| Crystal | Space group | System | Theory | Result |
|---|---|---|---|---|
| Ti2Ni9Si | R-3m | (02-21) slab, no spin | r2SCAN meta-GGA | work function Φ 4.65 eV |
| TbMo2Al4 | I4/mmm | - | r2SCAN meta-GGA | ρ_calc 6.32 g/cm3; formation energy with respect to competing phases 13 meV atom⁻¹; DOS at EF 0.46 per eV per atom |